compound & symmetry & functional & remark & result \\
\hline
Hf5RhCo4 & P4/mmm & MACE-MPA-0 (machine-learned potential) & without LO-TO splitting & highest zone-center phonon 152 cm-1 \\
LaFe4Ge6 & I-42m & DFT (r2SCAN) & - & plasma frequency 0.50 eV; rms Fermi velocity 1.29 ×10⁵ m/s; resistivity times mean free path 268 ×10⁻¹⁶ Ω m²; lowest plasma frequency 0.44 eV; highest plasma frequency 0.53 eV; resistivity times mean free path along best axis 246 ×10⁻¹⁶ Ω m² \\
Ba2TeO5 & C2/c & DFT (r2SCAN) & - & formation energy -2.26 eV/atom \\
LiSn & P2/m & DFT (r2SCAN) & - & reflectance (450 nm) 76 %; reflectance (550 nm) 75 %; reflectance (633 nm) 73 %; reflectance (650 nm) 73 % \\